{"compound": "CaNi2As2", "space_group": "I4/mmm", "method": "r2SCAN meta-GGA", "C11 [GPa]": 186, "C12 [GPa]": 33.1, "C13 [GPa]": 64.9, "C33 [GPa]": 145, "C44 [GPa]": 48.1, "C66 [GPa]": 26.2}
{"compound": "Mg14ZrCu intermetallic", "space_group": "#38", "method": "r2SCAN meta-GGA", "density of electronic states at ε_F [per eV per atom]": 0.40}